Simulation summary

1. rock-salt ThC (Fm-3m): OFR2 formation enthalpy -0.4 eV per atom; vs observed: formation enthalpy -123.8 kJ/mol (face-centred cubic, 298 K)
2. Mn7S3Te4 (Imm2): r²SCAN (remark: not the ground state) formation enthalpy -0.7 eV per atom
3. NbSeS (P3̄m1, No. 164), P3̄m1 ordered phase, 12% dissimilar pairs: r2SCAN+D3(BJ) formation enthalpy -1.1 eV per atom
4. BaIn₈ (I4/mmm, No. 139): r²SCAN formation enthalpy -0.2 eV per atom
5. In₂SSe₂ (Cm, No. 8): GGA-PBEsol formation enthalpy -0.5 eV per atom
6. SrCaAg₂P₂ (P3̄m1, No. 164): LDA (remark: doubtful: it includes the strain energy of another functional's geometry) formation enthalpy -0.8 eV per atom
7. ScZr₃C (Pm3̄m, No. 221): GGA-PBEsol formation enthalpy -0.3 eV per atom
8. Na₃Pt₄Ge₄ (I4̄3m, No. 217): r²SCAN formation enthalpy -0.5 eV per atom